Simulation summary

r²SCAN predicts that BaMg₂In₂ intermetallic in I4/mmm, #139 has a volume of the unit cell (10 atoms) of 299.1 Å³.

PET-MAD-S 1.6 (machine-learned potential) predicts that Si₄Ge₃Sn in P3m1, #156 has a volume of the unit cell (8 atoms) of 181.9 Å³.

PET-OMat-S (machine-learned potential) gives niobium hafnium oxide (NbHfO₄) in Cmmm, #65 a volume of the unit cell of 150.8 Å³, a number of atoms in the cell of 12 and a volume per atom of 12.56 Å³.

r²SCAN predicts that magnesium beryllium oxide (MgBe₃O₄) in P6₃mc, #186 has a volume of the unit cell (16 atoms) of 127.8 Å³.

HSE03+SOC predicts that W₅MoAlNi intermetallic in Pmm2, #25 has a volume of the unit cell (Z = 1) of 119.1 Å³.

PBEsol predicts that europium sulfide (EuS₂) in P2₁/c, #14 has a volume of the unit cell of 244.9 Å³, a number of formula units Z of 4 and a volume per atom of 20.41 Å³.

r²SCAN gives Pt₂Ni₂AgRu₃ intermetallic in I4mm, #107 a volume of the unit cell of 218.1 Å³, a number of atoms in the cell of 16 and a volume per atom of 13.63 Å³.

MEAM (force field) gives SiC3 in P-4m2 a volume of the unit cell of 27.86 Å³ and a number of atoms in the cell of 4.

r2SCANh predicts that Ti₁₂Zr₃PdPb₁₆O₄₈ in P4mm, #99 has a volume of the unit cell of 1050 Å³ and a number of atoms in the cell of 80.

r2SCAN+rVV10 gives potassium vanadium fluoride (KV₂F₆) in Ima2, #46 a volume of the unit cell (36 atoms) of 558.0 Å³ and a volume per atom of 15.50 Å³.

PBEsol gives lead tin sulfide (PbSnS₂) in Pmm2, #25 a volume of the unit cell of 99.55 Å³ and a number of formula units Z of 1.

r2SCANh gives TlAs₃O₈ in P-3, #147 a volume of the unit cell of 175.2 Å³ and a number of formula units Z of 1.